Calculated properties

Compound & Symmetry & Functional & Result \\
\hline
Zr$_{2}$AuC & R$\bar{3}$m, no. 166 & r2SCAN & cell volume V (hexagonal axes) 205.2 Å³; number of atoms in the cell 12; volume per atom 17.10 Å³ \\
orthorhombic EuMnO$_{3}$ & - & r2SCAN0 & volume of the conventional unit cell 231.2 Å³; number of formula units Z 4 \\
SrYAl4 & I-4m2 & HSE06 & unit cell volume 297.2 Å³; number of formula units Z 2; volume per atom 24.77 Å³ \\
marcasite-type RuTe$_{2}$ & Pnnm, no. 58 & r2SCAN+rVV10 & unit cell volume (Z = 2) 137.2 Å³ \\
YSbO$_{4}$ & I4$_{1}$/amd, no. 141 & PBEsol & unit-cell volume (Z = 4) 350.1 Å³; volume per atom 14.59 Å³ \\
Be$_{7}$SiN$_{6}$ & Pmn2$_{1}$, no. 31 & PBEsol & unit-cell volume (Z = 2) 202.2 Å³; volume per atom 7.220 Å³ \\
CH$_{4}$N$_{2}$Se & Pnma, no. 62 & rVV10 & volume of the conventional unit cell 377.7 Å³; number of formula units Z 4 \\
D88 Zr$_{5}$Si$_{3}$ & - & r2SCAN & cell volume V 308.6 Å³; number of atoms in the cell 16; volume per atom 19.29 Å³ \\
antiferroelectric KCN & - & MS2 & volume of the conventional unit cell (6 atoms) 135.8 Å³ \\
W5Si3-type V$_{5}$Si$_{3}$ & - & r2SCAN & cell volume V 410.6 Å³; number of formula units Z 4; volume per atom 12.83 Å³ \\
TiZnIn2 & P4/mmm & HSE06 & unit-cell volume (Z = 1) 74.53 Å³ \\
CdCuSeSO₈ & Cm, No. 8 & PBE & unit-cell volume 320.5 Å³; number of atoms in the cell 24 \\
Sr$_{2}$ZnGe$_{3}$ & Cm, no. 8 & PBEsol & unit cell volume 276.1 Å³; number of formula units Z 2; volume per atom 23.01 Å³ \\
ZnAlSiN$_{3}$ & P2$_{1}$, no. 4 & r2SCAN+rVV10 & unit-cell volume 123.6 Å³; number of formula units Z 2 \\
Ga$_{2}$AlN$_{2}$As & P3m1, no. 156 & r2SCAN & cell volume V (12 atoms) 171.7 Å³ \\
SbSe & P-3m1 & rev-vdW-DF2 & unit cell volume 333.7 Å³; number of formula units Z 6; volume per atom 27.81 Å³ \\